{"compound": "Ag2F8InLa", "space_group": "P2/m", "method": "r2SCAN", "mean Bader basin volume (Ag) [Å³]": 19.2, "mean Bader basin volume (La) [Å³]": 17.9, "mean Bader basin volume (In) [Å³]": 11.2, "mean Bader basin volume (F) [Å³]": 13.4}
{"compound": "Cu4LaP3", "space_group": "P4/mmm", "method": "r2SCAN", "mean Bader basin volume (La) [Å³]": 21.1, "mean Bader basin volume (Cu) [Å³]": 12.1, "mean Bader basin volume (P) [Å³]": 19.0}
{"compound": "La2S6ScTl3", "space_group": "C2/m", "method": "r2SCAN+rVV10", "mean Bader basin volume (Tl) [Å³]": 30.3, "mean Bader basin volume (La) [Å³]": 21.1, "mean Bader basin volume (Sc) [Å³]": 10.6, "mean Bader basin volume (S) [Å³]": 29.6}
{"compound": "Ni3Se8Ta2", "space_group": "Pbam", "method": "r2SCAN", "mean Bader basin volume (Ni) [Å³]": 12.3, "mean Bader basin volume (Ta) [Å³]": 13.0, "mean Bader basin volume (Se) [Å³]": 27.1}
{"compound": "AgCrCs2S4", "space_group": "Fddd", "method": "r2SCAN+rVV10", "mean Bader basin volume (Cs) [Å³]": 38.0, "mean Bader basin volume (Ag) [Å³]": 21.0, "mean Bader basin volume (Cr) [Å³]": 9.9, "mean Bader basin volume (S) [Å³]": 32.0}
{"compound": "Ca3Co2Si4O14", "space_group": "C2/c", "method": "r2SCAN+U", "mean Bader basin volume (Ca) [Å³]": 12.3, "mean Bader basin volume (Co) [Å³]": 8.0, "mean Bader basin volume (Si) [Å³]": 2.8, "mean Bader basin volume (O) [Å³]": 14.6}
{"compound": "Co2PuBr8", "space_group": "C2/m", "method": "r2SCAN+U+rVV10", "mean Bader basin volume (Co) [Å³]": 13.8, "mean Bader basin volume (Pu) [Å³]": 19.2, "mean Bader basin volume (Br) [Å³]": 36.8}
{"compound": "AuSnZn2", "space_group": "Cm", "method": "r2SCAN", "mean Bader basin volume (Au) [Å³]": 24.6, "mean Bader basin volume (Zn) [Å³]": 15.3, "mean Bader basin volume (Sn) [Å³]": 23.8}